First-principles data

formula & space group & functional & result \\
\hline
Ba2RuRhPb2 & P-4m2 & PET-MAD-S 1.6 (machine-learned potential) & unit cell volume 178.5 Å³; number of formula units Z 1 \\
trigonal S$_5$SeZn$_6$ & P31m & PBEsol & unit cell volume 236.6 Å³; number of atoms in the cell 12 \\
rhombohedral Br$_8$Cs$_3$In$_3$Pb & R$\bar{3}$m & r2SCAN+rVV10 & unit cell volume (hexagonal axes) 1924 Å³; number of atoms in the cell 45 \\
monoclinic Cu$_8$MnO$_{32}$V$_7$ & Cm & r2SCAN+U+rVV10 & unit cell volume (96 atoms) 1020 Å³ \\
WMo & P4/mmm & RPBE & unit cell volume (6 atoms) 97.26 Å³ \\
monoclinic AcKSiTe$_4$ & P2$_1$ & r2SCAN+rVV10 & unit cell volume (Z = 2) 515.5 Å³ \\
monoclinic Si$_2$TiZr & P2$_1$/m & PET-OMat-S (machine-learned potential) & unit cell volume (8 atoms) 131.4 Å³; volume per atom 16.43 Å³ \\
trigonal Mn$_2$O$_7$Sb$_2$ & P3$_1$ & r2SCAN+U & unit cell volume (66 atoms) 791.3 Å³; volume per atom 11.99 Å³ \\
tetragonal AgCuZn$_2$ & P4/mmm & PBE & unit cell volume 58.42 Å³; number of formula units Z 1 \\
orthorhombic CuLiMg$_2$O$_8$V$_2$ & Amm2 & MS0 & unit cell volume 304.0 Å³; number of formula units Z 2 \\
rhombohedral Al$_4$In$_3$Sb$_7$ & R3m & PET-OMat-S (machine-learned potential) & unit cell volume (hexagonal axes) 1378 Å³; number of formula units Z 3 \\
hexagonal BiIn$_2$P$_2$Sc & P$\bar{6}$m2 & PBE+D3(BJ) & unit cell volume (6 atoms) 176.8 Å³ \\
hexagonal GeMn$_3$ & - & r2SCAN & unit cell volume (8 atoms) 112.9 Å³; volume per atom 14.11 Å³ \\
hexagonal CdNTi$_2$ & P6$_3$/mmc & r2SCAN & unit cell volume 114.0 Å³; number of atoms in the cell 8; volume per atom 14.25 Å³ \\
orthorhombic Ba$_2$ScSnTe$_5$ & Cmc2$_1$ & r2SCAN+rVV10 & unit cell volume 1269 Å³; number of formula units Z 4 \\
cubic In$_4$PSb$_3$ & P$\bar{4}$3m & MACE-MPA-0+D3(BJ) (machine-learned potential) & unit cell volume 258.4 Å³; number of formula units Z 1; volume per atom 32.30 Å³ \\
orthorhombic AlCa$_3$Ge$_3$ & Imm2 & r2SCAN & unit cell volume (Z = 2) 338.0 Å³ \\
rhombohedral Cd$_2$InO$_6$Pa & R3 & r2SCAN & unit cell volume (hexagonal axes, Z = 3) 417.3 Å³ \\
rhombohedral NbO$_6$V$_3$ & R$\bar{3}$ & r2SCAN+U & unit cell volume (hexagonal axes, Z = 6) 649.2 Å³; volume per atom 10.82 Å³ \\
orthorhombic Ba$_2$GdInTe$_5$ & Cmc2$_1$ & vdW-DF2 & unit cell volume 1466 Å³; number of atoms in the cell 36 \\
Ca2InIO6 & R3 & SevenNet-0 (machine-learned potential) & unit cell volume (hexagonal axes, 30 atoms) 473.0 Å³; volume per atom 15.77 Å³ \\
tetragonal LuMg$_3$ & P$\bar{4}$m2 & r2SCAN & unit cell volume 292.3 Å³; number of formula units Z 3 \\
tetragonal CoNi$_6$Ti & P4/mmm & PBEsol & unit cell volume 86.73 Å³; number of atoms in the cell 8 \\
cubic LiRhSiZr & F$\bar{4}$3m & r2SCAN-L & unit cell volume (16 atoms) 235.3 Å³ \\